DFT results

Q: What does r²SCAN give for monoclinic Rh2NiF8 [P21/c] (remark: another spin order may be lower)?
A: The total magnetic moment per formula unit is 2.00 μB.

Q: What does r²SCAN give for skutterudite IrSb3?
A: The total magnetic moment per formula unit is 0.00 μB.

Q: What does PBE+U give for trigonal V2BiK3O8 [P-3m1]?
A: The total magnetic moment per formula unit is 0.00 μB.

Task: estimate the HSE result for monoclinic ReCu2O5 [C2/m] (remark: the magnetic order is undecided).
Answer: total magnetic moment per formula unit 1.00 μB

Task: estimate the DFT-LDA result for tetragonal NbTiO4 [I-4m2].
Answer: total magnetic moment per formula unit 0.53 μB

Task: estimate the r²SCAN result for Sr2InGe3 [P3m1].
Answer: total magnetic moment per formula unit 0.00 μB

Task: estimate the r²SCAN result for orthorhombic Zn3HgO4 [Pmn21].
Answer: total magnetic moment per formula unit 0.00 μB

Task: estimate the HSE result for triclinic PrB2O4Cl [P-1] (remark: 4f moments left out).
Answer: total magnetic moment per formula unit 0.00 μB

Q: What does HSE give for monoclinic Ga2Mg2CaN4 [Cm]?
A: The total magnetic moment per formula unit is 0.00 μB.

Task: estimate the r²SCAN+rVV10 result for orthorhombic MnNiO2F2 [Cmmm] (remark: not the ground state).
Answer: total magnetic moment per formula unit 5.00 μB

Task: estimate the r²SCAN result for BaMgTaN3 [C2/c].
Answer: total magnetic moment per formula unit 0.00 μB

Task: estimate the r²SCAN+U+rVV10 result for C12H24Ca2CoN6O24 [P-1].
Answer: total magnetic moment per formula unit 3.00 μB